DFT results

## a-HfO2/crystalline Zr3WC4 interface, with 4.5 interfacial O atoms per nm²
r²SCAN with HSE06 band edges results
remark: a learned potential made the glass; doubtful
φ_Bp: 4.277 eV